According to DFT (PBEsol), K2AuBr5 (space group I4mm) has a cell volume of 515.8 Å³ and a number of atoms in the cell of 16. At the r2SCAN meta-GGA level, CeIrIn (space group P-62m) shows a unit cell volume (Z = 3) of 196.7 Å³ and a volume per atom of 21.86 Å³. At the r²SCAN+D4 level, BiBrCl2 (space group C2/m) shows a cell volume (Z = 4) of 505.8 Å³. At the rMS-RPBEl level, TiZn7 (space group Fm-3m) shows a unit cell volume (32 atoms) of 472.2 Å³.